DFT results

When MgIrSn4 (space group I4/mcm) is calculated with r²SCAN, the total spin moment per formula unit is 0.00 μB. We ran r²SCAN on ScCu6Si2 (space group P4/mmm) and found that its net magnetic moment is 0.00 μB per formula unit. When Ru3CoCu6Al2 (space group Cm) is calculated with r²SCAN (remark: another spin order may be lower), the total magnetic moment per formula unit is 2.72 Bohr magnetons. When NaLaEuF6 (space group P3) is calculated with r²SCAN, the net magnetic moment is 7.00 μB/formula unit. When KFeNiAs2 (space group Pmma) is calculated with r²SCAN, the total spin moment is 0.00 μB per formula unit. We ran r²SCAN on Be3GePN5 (space group P2_1) and found that its magnetic moment is 0.00 μB per formula unit. We ran GGA-PBEsol on NiGaO3 (space group R-3) (remark: another spin order may be lower) and found that its total spin moment per formula unit is 1.0 μB. We ran vdW-DF-cx on Sn4SbTe7 (space group P-3m1) and found that its net magnetic moment is 0.00 μB per formula unit. We ran r²SCAN on La8CoRuPd2 (space group P2/m) and found that its total magnetic moment per formula unit is 0.00 μB. When BaEu4Cl10 (space group I4/mmm) is calculated with PBE+U (remark: another spin order may be lower), the magnetic moment is 28.00 μB/formula unit. We ran r²SCAN on NbS2F2 (space group P-1) and found that its net moment is 0.00 μB/formula unit. We ran r2SCAN+rVV10 on In4As2Se3 (space group Imm2) and found that its net magnetic moment is 0.00 μB per formula unit. When InMnVCl6 (space group P312) is calculated with optB86b-vdW (remark: another spin order may be lower), the total magnetic moment is 7.00 μB per formula unit. When EuTi(PO4)2 (space group C2) is calculated with r²SCAN, the total magnetic moment per formula unit is 7.00 Bohr magnetons. We ran r2SCAN+U on MnVSbO6 (space group P21/c) and found that its total magnetic moment per formula unit is 5.00 Bohr magnetons. We ran HSEsol on vacancy-ordered double perovskite rubidium hexabromostannate(IV) (space group Fm-3m) and found that its total magnetization is 0.00 μB per formula unit. When NiP2GeSe6 (space group C2) is calculated with DFT-LDA (remark: another spin order may be lower), the net moment per formula unit is 1.90 μB. We ran r²SCAN on MgPd2Ag (space group I4/mmm) and found that its net moment per formula unit is 0.00 μB. When NaBa3RuS6 (space group R-3c) is calculated with r²SCAN, the magnetic moment is 0.00 μB/formula unit. When YPuO4 (space group P4/mmm) is calculated with r2SCAN+U, the total spin moment per formula unit is 3.0 μB. When IrNi2Au (space group Pmmm) is calculated with GGA-PBE (remark: doubtful; another spin order may be lower), the net moment is 0.94 μB/formula unit. We ran rev-vdW-DF2 on Mg2ZrN2 (space group P-3m1) and found that its magnetic moment is 0.00 μB/formula unit. We ran r²SCAN on YAl(HF2)3F3 (space group R3) and found that its magnetic moment per formula unit is 0.00 μB. We ran GGA-PBE on HoWB4 (space group Cmmm) (remark: 4f moments left out) and found that its magnetic moment is 0.00 μB/formula unit.